Simulation summary

Ag6 La1 Sr2 [P6/mmm] | DFT (r2SCAN) | quadrupole coupling size (La): 14.1 MHz | highest NQR line (La): 3.03 MHz | field gradient Vzz (Ag): 8.99 ×10²¹ V/m² | field gradient's asymmetry (Ag): 0.26